Within r2SCAN+rVV10, NpBr2F (R3m) is found to have an in-plane (ab) electron effective mass of 26 m_e. Within DFT-r2SCAN, tetragonal SrMg9Ag2 (#141) is found to have an optical reflectivity R at 450 nm of 77 %, an optical reflectivity R at 550 nm of 75 %, an optical reflectivity R at 633 nm of 77 % and an optical reflectivity R at 650 nm of 77 %.